Computed values

With r2SCAN, we obtain for tetragonal Cu2Mg3 in P4/mbm an E_form of -0.05 eV per atom.
With r2SCAN with HSE06 band edges, we obtain for antisite Lu on the Sr sublattice in orthorhombic CuLuSrS3 in Cmcm (in the growth limit that most favours this defect) an E_f(q = +1, EF = E_VBM) of -0.20 eV and an E_f(q = 0, EF = E_VBM) of 2.03 eV.